## Ga2AgTi (#156)
DFT-PBEsol results
volume of the unit cell: 66.20 Å³
number of atoms in the cell: 4

## Pb3BiTe5 (P3m1)
DFT (r2SCAN) results
volume of the unit cell (9 atoms): 317.9 Å³

## Al3Ni2Ce (#191)
DFT (r2SCAN) results
volume of the unit cell (6 atoms): 96.66 Å³
volume per atom: 16.11 Å³

## Pt4Ni5 (I4/mmm)
MEAM (force field) results
volume of the unit cell (18 atoms): 230.1 Å³